| compound | symmetry | theory | effective mass of holes in the b direction [m_0] | hole effective mass perpendicular to the ab plane [m_0] | hole effective mass along a [m_0] |
|---|---|---|---|---|---|
| monoclinic Ba1 Cu1 In1 P2 | C2/m | r2SCAN meta-GGA | 0.23 | 2.0 | 4.2 |